Formula & Space group & Method & Result \\
\hline
NaCa$_4$B$_3$N$_6$ & Im-3m & Boltzmann equation in the hybrid HSE06 & fractional contribution of the wave-like channel to κ$_{ph}$ at T = 300 K (BTE, HSE06 force constants) 23.35 %; κ$_L$,max/κ$_L$,min at 300 K (HSE06, BTE) 1.00; lowest principal lattice thermal conductivity (LTC) at 300 K from an HSE06 phonon BTE calculation 2.53 W/mK; HSE06 mean relative line width of the phonon modes at 300 K from the Peierls-Boltzmann equation 7.89 %; average lattice thermal conductivity at 300 K (HSE06) 2.53 W/mK \\
MgSnVO$_3$F$_3$ & Pca2$_1$ & Boltzmann equation in the hybrid HSE06 & fractional contribution of the wave-like channel to κ$_{ph}$ at T = 300 K (BTE, HSE06 force constants) 8.83 %; mean fractional phonon linewidth ⟨Γ/ω⟩ at T = 300 K from HSE06 1.2 % \\
In$_3$AlP$_4$ & P-43m & Boltzmann equation in the hybrid HSE06 & fractional contribution of the wave-like channel to κ$_{ph}$ at T = 300 K (BTE, HSE06 force constants) 0.42 %; κ$_L$,max/κ$_L$,min at 300 K (HSE06, BTE) 1.00; lowest principal lattice thermal conductivity (LTC) at 300 K from an HSE06 phonon BTE calculation 41.15 W/mK; HSE06 mean relative line width of the phonon modes at 300 K from the Peierls-Boltzmann equation 0.50 %; average κ$_L$ at 300 K (HSE06, BTE) 41.15 W/mK; average lattice thermal conductivity at 300 K for a grain size of 20 nm (HSE06) 3.33 W/mK \\